First-principles data

At the SevenNet-l3i5 (machine-learned potential) level, orthorhombic PtAu5 [Cmmm, No. 65] (-3.6% biaxial strain in the (100) plane) shows a lowest zone-center optical phonon frequency (negative if imaginary) of 41.08 1/cm.
According to DFT-PBEsol, tetragonal Ca6AgAuIn4 [I4/mmm, No. 139] has a lowest zone-center optical phonon frequency (negative if imaginary) of 24.19 1/cm.
According to EAM (force field), D022 TaPd3 [I4/mmm, No. 139] (+3% biaxial strain in the (001) plane) has a lowest zone-center optical phonon frequency (negative if imaginary) of 95.02 1/cm.
In experiments on unstrained Si3N4 (amorphous), the electronic permittivity is 4.2. In experiments on unstrained Si3N4 (amorphous, noncrystalline), the refractive index is 2.022 (at 619.9 nm). At the DFT-PBEsol level, willemite-II Si3N4 [I-43d, No. 220] (+1.5% biaxial strain in the (001) plane, other dimensions held) shows a lowest zone-center optical phonon frequency (negative if imaginary) of 272.1 1/cm, an ε∞ (isotropic average) of 4.794, a mean long-wavelength refractive index of 2.189 and an optical anisotropy Δn (ne − no) of -0.006.
At the PET-OMat-S (machine-learned potential) level, triclinic YZr4O9 [P1, No. 1] (at 5 GPa) shows a lowest zone-center optical phonon frequency (negative if imaginary) of 108.6 1/cm.
At the hybrid DFT (HSE06) level, KGaGeS4 [I-4] shows a lowest zone-center optical phonon frequency (negative if imaginary) of 75.68 1/cm.
According to DFT-PBEsol, orthorhombic CsPbBr3 [Pnma] (-1.2% uniaxial strain along [100]) has a lowest zone-center optical phonon frequency (negative if imaginary) of 18.90 1/cm, an ε∞ (isotropic average) of 4.106 and a mean long-wavelength refractive index of 2.026.
According to WC, InZrCu4 [F-43m] has a lowest zone-center optical phonon frequency (negative if imaginary) of 108.0 1/cm.